We ran BLYP on MgCdZn₂S₄ (I-42m, #121) and found that its unit cell volume is 371.8 Å³ and its number of formula units Z is 2.